Crystal, Space group, System, Method, Remark, Workfunction [eV], lab value
Ti3N4, #65, (0 2 1) surface plane, r2SCAN meta-GGA, -, 6.33, -
Bi3Sb2Te2, #12, (1 0 0) surface plane, r2SCAN+rVV10, -, 4.06, -
Mn2NiBe, #129, (1 0 3) surface plane, r2SCAN meta-GGA, -, 3.94, -
CoAs, #194, (10-12) surface plane, r2SCAN+rVV10, -, 5.20, -
BaSr2Ca3, #123, "(1 1 0) surface plane, film thickness 9.7 Å", DFT (PBEsol), "doubtful: the cells may differ in a second way, such as a distortion that only some of them made, so their differences needn't come from the stated change", 2.59, -
ZrNiGe2, #129, (1 0 3) surface plane, r2SCAN meta-GGA, -, 4.44, -
Mn4Co5Ga, #123, "(1 0 1) surface plane, terminated by MnCo over MnCo and CoGa", r2SCAN meta-GGA, -, 3.91, -
ScTiNi2Sn2, #160, "(10-11) surface plane, terminated by a half layer of Ni over Sc", r2SCAN meta-GGA, -, 3.18, -
zeta-Fe2N-type W2C, -, (1 1 1) surface plane, r2SCAN meta-GGA, -, 4.17, "W2C (phase not stated): work function = 4.58 eV (Richardson value, A = 190 A/cm2K2, thermionic emission)"
CaCr2Al20, #227, "(1 1 0) surface plane, terminated by a half layer of CrAl over 2 Al", r2SCAN meta-GGA, -, 4.28, -
ScFe2, Fd-3m, (100) surface, r2SCAN meta-GGA, -, 3.55, -
FeSb2O6, #136, (1 1 0) surface plane, r2SCAN meta-GGA, -, 5.71, -
Zr2Se3, #12, (0 0 1) surface plane, r2SCAN+rVV10, -, 3.39, -
Th2NiP2, #194, "(10-10) surface plane, spin-unpolarized", r2SCAN meta-GGA, -, 3.49, -
beta-V4As3, -, "(2 0 -1) surface plane, terminated by a half layer of V over VAs", r2SCAN meta-GGA, -, 3.99, -
PuNi5, #191, "(0001) surface plane, terminated by 3 Ni over PuNi2", r2SCAN meta-GGA, -, 4.73, -
Li2Nd2Ge3, #63, "(1 0 0) surface plane, terminated by Li2Nd2Ge3 over Li2Nd2Ge3", r2SCAN meta-GGA, -, 3.59, -
TlAgO2, #166, "(01-12) surface plane, terminated by O over TlAg", r2SCAN meta-GGA, -, 5.57, -
Y3CuAl3Ge2, #189, "(10-10) surface plane, film thickness 18.1 Å", HSE06 hybrid DFT, -, 2.97, -
Mg3PtAu2, #123, "(1 0 1) surface plane, film thickness 6.0 Å", BEEF-vdW, -, 4.01, -
Y2Ir3Si5, #72, "(1 1 0) surface plane, terminated by Y over 2 Si", r2SCAN meta-GGA, -, 3.72, -
In4Te3, #58, "(1 2 0) surface plane, terminated by a half layer of Te over In", r2SCAN+rVV10, -, 4.66, -
FePt3, P63/mmc, "(10-10) surface, 9.5 Å film", HSE06 hybrid DFT, -, 5.18, -
Rh3Pt7, -, "(100)-oriented film, slab thickness ca. 14 Å, Miller indices {110} in the underlying cubic lattice, Au substitution at the outermost Pt positions", r2SCAN meta-GGA, -, 4.87, -